## SrLa2SnO6 (R3), R3 order with 40% unlike pairs
mBEEF results
remark: doubtful: it includes the strain energy of another functional's geometry
energy relative to the R3 order with 71% unlike pairs: 14.52 meV/atom